DFT results

crystal; symmetry; theory; remark; result
AgIn2I3; Pnma, No. 62; r²SCAN+rVV10; -; net magnetic moment 0.00 μB per formula unit
WSiO5; P4/n, No. 85; r²SCAN+rVV10; -; net moment 0.00 μB/formula unit
Al2MoO6; P4_2/mnm, No. 136; r2SCAN; -; net moment per formula unit 0.00 μB
K2PtCl6-type Rb2HfCl6; -; HSEsol; -; magnetic moment 0.00 μB per formula unit
BaLa2ZnO5; I4/mcm; r2SCAN; -; total magnetic moment 0.00 μB/formula unit
Ca3NiSi6; R-3m, No. 166; r2SCAN; -; magnetic moment 0.00 μB/formula unit
rock-salt CoH; -; LDA (VWN); other calculations of this phase find no net moment; total magnetic moment 1.11 μB/formula unit
La7Ir3; P6_3mc, No. 186; PBE; -; net magnetic moment per formula unit 0.00 μB
MoRuCoAl; Pmmm, No. 47; HSEsol; another spin order may be lower; net moment 1.92 μB/formula unit
AsIO2F4; C2, No. 5; r²SCAN+D4; -; total magnetic moment 0.00 μB/formula unit
Lu3Y; P6_3/mmc, No. 194; r2SCAN; -; total spin moment per formula unit 2.4 μB
BeThO3; Pm-3m, No. 221; r2SCAN; -; total spin moment 0.00 μB/formula unit
BaAc3SbTe3; P4/mmm; r²SCAN+rVV10; -; net magnetic moment 0.00 μB per formula unit
ZrVTe4; Pnma; r²SCAN+rVV10; -; total spin moment per formula unit 2.13 μB
MnPt4Zn3; Pmmm, No. 47; PBEsol; another spin order may be lower; magnetic moment 4.42 μB/formula unit
LiBrO4·3H2O; P6_3mc, No. 186; r²SCAN+D4; -; magnetic moment 0.00 μB/formula unit